Calculated properties

## P6/mmm MgB2(0001)/Fd-3m ZrMo2(111) interface
r2SCAN+rVV10 results
work of separation: 7.51 J/m^2
shortest distance across the interface: 2.39 angstrom
CPD: 2.52 eV

## Fm-3m CaTe(100)/P42/nmc HfO2(001) interface
r2SCAN+rVV10 results
work of separation: 0.758 J/m^2
shortest distance across the interface: 2.25 angstrom
interface dipole potential step ΔV: -0.417 eV